Simulation summary

* Ag2AlGaS4 in I-42m, no. 121: MACE-MPA-0 (machine-learned potential) cell volume V 349.8 Å³, number of atoms in the cell 16
* SrRuO3 (SRO) in C2/m, no. 12: DFT-PBE cell volume V (30 atoms) 394.3 Å³, volume per atom 13.14 Å³
* Mn2Cu2Al3 in Cmmm: DFT-r2SCAN cell volume V (Z = 2) 189.4 Å³
* BaErAgSe3 in Cmcm, no. 63: DFT-r2SCAN cell volume V (Z = 4) 643.9 Å³, volume per atom 26.83 Å³
* Ta3TiCN3 in P4mm, no. 99: DFT-r2SCAN cell volume V (Z = 1) 84.07 Å³
* Sn2S3Se in P21/m, no. 11: r2SCAN+D3(BJ) cell volume V (12 atoms) 287.1 Å³
* Zr2CTe in P63/mmc: DFT-r2SCAN cell volume V (Z = 2) 146.0 Å³
* LuScOs4 in P63mc: DFT-PBE cell volume V 204.3 Å³, number of formula units Z 2, volume per atom 17.03 Å³
* Ga2Al2PSb3 in Cm, no. 8: DFT-HSE06 cell volume V 427.5 Å³, number of formula units Z 2, volume per atom 26.72 Å³
* ZrTa3O6 in R-3, no. 148: DFT-PBEsol cell volume V (hexagonal axes, Z = 6) 827.8 Å³
* InAl3N3As in P3m1, no. 156: DFT-r2SCAN cell volume V 114.2 Å³, number of formula units Z 1, volume per atom 14.27 Å³
* Mo5Si2 in Pm, no. 6: DFT-r2SCAN cell volume V (77 atoms) 1121 Å³, volume per atom 14.56 Å³
* WVN in P3m1: DFT (LDA) cell volume V 33.16 Å³, number of formula units Z 1, volume per atom 11.05 Å³
* Lu2ZrN3 in P-3m1, no. 164: r2SCAN+SOC cell volume V 76.40 Å³, number of atoms in the cell 6
* BaRh3B2 in P6/mmm, no. 191: mBEEF cell volume V (6 atoms) 83.30 Å³
* Ru2N in I41/amd, no. 141: PET-OMat-S (machine-learned potential) cell volume V (Z = 4) 137.5 Å³, volume per atom 11.46 Å³